Simulation summary

DFT-r2SCAN gives Hf7As2P2 in Imm2, #44 a mean Bader charge on hafnium atoms of 1.09 e, a mean Bader charge on arsenic atoms of -1.77 e and a mean Bader charge on phosphorus atoms of -2.03 e. r2SCAN+rVV10 gives TlErZnS3 (11-20) in R3m, #160 (remark: 4f levels left out) a surface electron affinity at the semilocal level of 3.23 eV and a surface ionization potential (semilocal DFT) of 4.91 eV. DFT-r2SCAN gives Gd3InO6 in R-3, #148 (T = 600 K) a lattice thermal conductivity κL of 5.2 W m⁻¹ K⁻¹, a lattice contribution to thermal conductivity in the isotopically pure limit of 5.2 W m⁻¹ K⁻¹, a lattice thermal conductivity κL for 100 nm grains of 3.4 W m⁻¹ K⁻¹, a lattice thermal diffusivity of 2.0 mm²/s, a volumetric heat capacity at constant volume of 2.61 MJ/(m³ K) and a Cv-weighted anharmonic phonon linewidth as % of frequency of 3.9. r2SCAN+rVV10 predicts that Cs5CoO2Te in P4/mmm, #123 has a Vzz at the Co nucleus of 1.92 ×10²¹ V/m², a quadrupole asymmetry parameter for cobalt of 0.00, a modulus of the cobalt nuclear quadrupole coupling e²Qq/h of 19.5 MHz, a Co NQR frequency ν_NQR (highest line) of 4.18 MHz, a Vzz at the O nucleus of 0.85 ×10²¹ V/m² and a quadrupole asymmetry parameter for oxygen of 0.00. r2SCAN with HSE06's shift predicts that glassy SnGeTeSe (atomic ratio Sn:Ge:Te:Se = 8:26:21:45) (remark: a learned potential made the glass) has a n(1550 nm) of 3.433. DFT-r2SCAN gives ZrPdAuGa in F-43m, #216 a calculated Eg of 0.00 eV. DFT-r2SCAN predicts that Li2TlNbS4 in I-42m, #121 has a modulus of the sulfur nuclear quadrupole coupling e²Qq/h of 0.989 MHz and a S NQR frequency ν_NQR (highest line) of 0.564 MHz. r2SCAN+rVV10 gives SrCaRhZn in R3m a Rh–Zn nearest-neighbor distance of 2.47 Å, a Ca–Zn nearest-neighbor distance of 3.05 Å and a Sr–Rh nearest-neighbor distance of 3.20 Å.